First-principles data

ZnC6H2O4N2·2H2O (P-1), F incorporated on the O sublattice, 2i, frac. coords. 0.44 0.29 0.13, atomic μ fixed by the host's decomposition phases
functional: r²SCAN+rVV10 with HSE06 band edges
remark: further charges may be stable
formation energy with Fermi level at valence band top (charge +1): -1.97 eV

Cu2SiTe3 (Cc), antisite Te on the Si sublattice, Δμ at the growth limit of lowest defect ΔHf
functional: r²SCAN+rVV10 with HSE06 band edges
remark: further charges may be stable
formation energy with Fermi level at valence band top (charge 0): 1.59 eV
formation energy with Fermi level at valence band top (charge -1): 2.12 eV
formation energy with Fermi level at valence band top (charge -2): 3.08 eV

PtGeSe (Pca2_1), S incorporated on the Se sublattice, Δμ at the growth limit of lowest defect ΔHf
functional: r²SCAN with HSE06 band edges
formation energy with Fermi level at valence band top (charge 0): 0.15 eV

ZrSiO4 (I41/amd), Zr vacancy, in the growth that favours it most
functional: r²SCAN with HSE06 band edges
formation energy with Fermi level at valence band top (charge +2): 9.71 eV
formation energy with Fermi level at valence band top (charge 0): 10.67 eV
formation energy with Fermi level at valence band top (charge -2): 13.67 eV
formation energy with Fermi level at valence band top (charge -3): 15.27 eV
formation energy with Fermi level at valence band top (charge -4): 17.67 eV

GaAl3Sb4 (P-43m), Si incorporated on the Ga sublattice, Δμ at the growth limit of lowest defect ΔHf
functional: r²SCAN+rVV10 with HSE06 band edges
formation energy with Fermi level at valence band top (charge +1): 0.13 eV
formation energy with Fermi level at valence band top (charge 0): 1.24 eV
formation energy with Fermi level at valence band top (charge -1): 2.93 eV

La2OSeF2 (R-3m), antisite F on the Se sublattice, Δμ at the growth limit of lowest defect ΔHf
functional: r²SCAN with HSE06 band edges
remark: further charges may be stable
formation energy with Fermi level at valence band top (charge +1): -1.53 eV

SrMgSbF (P4/nmm), O incorporated on the Sb sublattice, Δμ at the growth limit of lowest defect ΔHf
functional: r²SCAN with HSE06 band edges
formation energy with Fermi level at valence band top (charge +1): 0.47 eV
formation energy with Fermi level at valence band top (charge 0): 2.13 eV
formation energy with Fermi level at valence band top (charge -1): 4.12 eV

CaGa2S4 (Fddd), vacancy on the Ga sublattice, Wyck. 32h, x/a = 0.09, y/b = 0.3, z/c = 0.25, allowed chemical potentials that minimize the defect's E_f
functional: r²SCAN with HSE06 band edges
remark: further charges may be stable
formation energy with Fermi level at valence band top (charge -3): 8.10 eV

CdBeS2 (Pna2_1), F incorporated on the S sublattice, Wyck. 4a, frac. coords. 0.05 0.6 0.66, most defect-favoring growth limit
functional: r²SCAN with HSE06 band edges
remark: further charges may be stable
formation energy with Fermi level at valence band top (charge +1): -0.25 eV
formation energy with Fermi level at valence band top (charge 0): 2.12 eV
formation energy with Fermi level at valence band top (charge -1): 4.39 eV

Ba4Sb6O19 (I23), C incorporated on the O sublattice, 24f position, fractional coordinates 0.02, 0.29, 0.66, synthesis conditions most favouring the defect
functional: r²SCAN with HSE06 band edges
formation energy with Fermi level at valence band top (charge +4): 3.71 eV
formation energy with Fermi level at valence band top (charge +3): 4.14 eV
formation energy with Fermi level at valence band top (charge +2): 4.03 eV
formation energy with Fermi level at valence band top (charge +1): 5.47 eV
formation energy with Fermi level at valence band top (charge -1): 8.69 eV
formation energy with Fermi level at valence band top (charge -2): 12.00 eV

zinc-blende ZnS (F-43m), C incorporated on the S sublattice, Δμ at the growth limit of lowest defect ΔHf
functional: r²SCAN with HSE06 band edges
formation energy with Fermi level at valence band top (charge +2): 3.64 eV
formation energy with Fermi level at valence band top (charge +1): 4.01 eV
formation energy with Fermi level at valence band top (charge 0): 4.46 eV
formation energy with Fermi level at valence band top (charge -1): 5.45 eV

Al2Se3 (Cc), antisite Se on the Al sublattice, Wyck. 4a, frac. coords. 0 0.07 0, most defect-favoring growth limit
functional: r²SCAN with HSE06 band edges
remark: further charges may be stable
formation energy with Fermi level at valence band top (charge 0): 1.42 eV
formation energy with Fermi level at valence band top (charge -1): 2.31 eV
formation energy with Fermi level at valence band top (charge -2): 4.30 eV
formation energy with Fermi level at valence band top (charge -3): 6.09 eV

AuAsOS (P2_1), vacancy on the O sublattice, Wyck. 2a, frac. coords. 0.08 -0.08 0.47, most defect-favoring growth limit
functional: r²SCAN with HSE06 band edges
remark: further charges may be stable
formation energy with Fermi level at valence band top (charge +2): 0.11 eV
formation energy with Fermi level at valence band top (charge +1): 0.41 eV
formation energy with Fermi level at valence band top (charge 0): 1.05 eV

fischesserite (Ag3AuSe2), antisite Au on the Ag sublattice, Δμ at the growth limit of lowest defect ΔHf
functional: r²SCAN with HSE06 band edges
formation energy with Fermi level at valence band top (charge 0): 0.51 eV

HgZnS2 (Pmn2_1), vacancy on the Zn sublattice, Δμ at the growth limit of lowest defect ΔHf
functional: r²SCAN with HSE06 band edges
formation energy with Fermi level at valence band top (charge +2): 0.93 eV
formation energy with Fermi level at valence band top (charge +1): 1.38 eV
formation energy with Fermi level at valence band top (charge 0): 1.55 eV
formation energy with Fermi level at valence band top (charge -1): 2.66 eV
formation energy with Fermi level at valence band top (charge -2): 2.79 eV

BaGa(BO3)F2 (P6_3/m), S incorporated on the F sublattice, Δμ at the growth limit of lowest defect ΔHf
functional: r²SCAN with HSE06 band edges
remark: further charges may be stable
formation energy with Fermi level at valence band top (charge 0): 2.91 eV
formation energy with Fermi level at valence band top (charge -1): 6.00 eV

Cu2ZnSiTeS3 (Cm), N on Te's site, in the growth that favours it most
functional: r²SCAN with HSE06 band edges
formation energy with Fermi level at valence band top (charge 0): 3.18 eV
formation energy with Fermi level at valence band top (charge -1): 3.29 eV

MgO, Co incorporated on the Mg sublattice, Δμ at the growth limit of lowest defect ΔHf
functional: r²SCAN with HSE06 band edges
formation energy with Fermi level at valence band top (charge +3): -2.45 eV
formation energy with Fermi level at valence band top (charge +2): -2.95 eV
formation energy with Fermi level at valence band top (charge +1): -2.13 eV
formation energy with Fermi level at valence band top (charge 0): 0.28 eV
formation energy with Fermi level at valence band top (charge -1): 5.19 eV

chalcopyrite ZnSiAs2 (I-42d), vacancy on the Si sublattice, Δμ at the growth limit of lowest defect ΔHf
functional: r²SCAN with HSE06 band edges
remark: further charges may be stable
formation energy with Fermi level at valence band top (charge +2): 1.61 eV
formation energy with Fermi level at valence band top (charge +1): 1.75 eV
formation energy with Fermi level at valence band top (charge 0): 2.17 eV
formation energy with Fermi level at valence band top (charge -2): 4.28 eV
formation energy with Fermi level at valence band top (charge -3): 5.46 eV
formation energy with Fermi level at valence band top (charge -4): 7.06 eV

B20 RuGe, Al incorporated on the Ge sublattice, Δμ at the growth limit of lowest defect ΔHf
functional: r²SCAN with HSE06 band edges
formation energy with Fermi level at valence band top (charge 0): 0.47 eV
formation energy with Fermi level at valence band top (charge -1): 0.47 eV

Sc2CF2 (P-3m1), vacancy on the Sc sublattice, Δμ at the growth limit of lowest defect ΔHf
functional: r²SCAN+rVV10 with HSE06 band edges
formation energy with Fermi level at valence band top (charge -1): 6.27 eV
formation energy with Fermi level at valence band top (charge -2): 7.11 eV
formation energy with Fermi level at valence band top (charge -3): 8.30 eV

Mg2GeO4 (Fd-3m), N on O's site, in the growth that favours it most
functional: r²SCAN with HSE06 band edges
formation energy with Fermi level at valence band top (charge +1): 1.45 eV
formation energy with Fermi level at valence band top (charge 0): 3.15 eV
formation energy with Fermi level at valence band top (charge -1): 6.30 eV

AgGa2AsSe2 (I-4m2), C on As's site, in the growth that favours it most
functional: r²SCAN+rVV10 with HSE06 band edges
formation energy with Fermi level at valence band top (charge 0): 2.43 eV
formation energy with Fermi level at valence band top (charge -1): 2.48 eV

cristobalite-like GeSe2 (I-42d), H interstitial, Δμ at the growth limit of lowest defect ΔHf
functional: r²SCAN+rVV10 with HSE06 band edges
formation energy with Fermi level at valence band top (charge +1): 0.34 eV
formation energy with Fermi level at valence band top (charge -1): 3.20 eV

BaMgO2 (P4/nmm), H interstitial, Δμ at the growth limit of lowest defect ΔHf
functional: r²SCAN with HSE06 band edges
formation energy with Fermi level at valence band top (charge +1): -1.23 eV
formation energy with Fermi level at valence band top (charge -1): 4.98 eV

M-type HoTaO4, antisite Ta on the Ho sublattice, Δμ at the growth limit of lowest defect ΔHf
functional: r²SCAN with HSE06 band edges
remark: further charges may be stable
formation energy with Fermi level at valence band top (charge +2): -6.87 eV
formation energy with Fermi level at valence band top (charge +1): -2.90 eV
formation energy with Fermi level at valence band top (charge 0): 2.01 eV
formation energy with Fermi level at valence band top (charge -1): 7.18 eV
formation energy with Fermi level at valence band top (charge -3): 18.51 eV
formation energy with Fermi level at valence band top (charge -4): 23.76 eV

As2Te2Se (R-3m), vacancy on the Te sublattice, Δμ at the growth limit of lowest defect ΔHf
functional: r²SCAN+rVV10 with HSE06 band edges
remark: further charges may be stable
formation energy with Fermi level at valence band top (charge +2): 0.12 eV
formation energy with Fermi level at valence band top (charge 0): 1.22 eV

MgZn2S3 (Imm2), vacancy on the Mg sublattice, Δμ at the growth limit of lowest defect ΔHf
functional: r²SCAN with HSE06 band edges
formation energy with Fermi level at valence band top (charge +4): 1.27 eV
formation energy with Fermi level at valence band top (charge +2): 1.07 eV
formation energy with Fermi level at valence band top (charge 0): 2.77 eV
formation energy with Fermi level at valence band top (charge -1): 3.47 eV
formation energy with Fermi level at valence band top (charge -2): 5.15 eV

Al5C3N (P6_3/mmc), B incorporated on the C sublattice, Wyck. 2a, frac. coords. 0 0 0, most defect-favoring growth limit
functional: r²SCAN with HSE06 band edges
remark: further charges may be stable
formation energy with Fermi level at valence band top (charge 0): 1.09 eV
formation energy with Fermi level at valence band top (charge -1): 1.44 eV

Ba2P2TeO9 (P-1), Ba vacancy, site 2i at 0.37 0.81 0.42, in the growth that favours it most
functional: r²SCAN with HSE06 band edges
formation energy with Fermi level at valence band top (charge +2): 2.34 eV
formation energy with Fermi level at valence band top (charge -1): 3.97 eV
formation energy with Fermi level at valence band top (charge -2): 5.98 eV

Ba2Sn (Pnma), native Sn interstitial, Δμ at the growth limit of lowest defect ΔHf
functional: r²SCAN with HSE06 band edges
remark: further charges may be stable
formation energy with Fermi level at valence band top (charge +1): 1.52 eV

AgZn3GaS5 (P1), vacancy on the Zn sublattice, Wyck. 1a, frac. coords. 0.01 0.79 0.41, most defect-favoring growth limit
functional: r²SCAN with HSE06 band edges
remark: further charges may be stable
formation energy with Fermi level at valence band top (charge +2): 1.58 eV
formation energy with Fermi level at valence band top (charge 0): 1.97 eV
formation energy with Fermi level at valence band top (charge -1): 2.60 eV
formation energy with Fermi level at valence band top (charge -2): 3.63 eV